Simulation summary

Compound  Symmetry  Case  Theory  Result
RhNbO4  #65  -  r2SCAN  E above hull 51 meV atom⁻¹; crystal binding energy relative to isolated atoms 5.90 eV atom⁻¹; density of states at the Fermi level 0.13 per eV per atom; γ_band 1.86 mJ/(mol K²); density ρ 6.45 g cm⁻³
PdCuS2  #53  cell parameters taken from PtCuS2  PBEsol+DMFT  γ 2.588 mJ/(mol K²)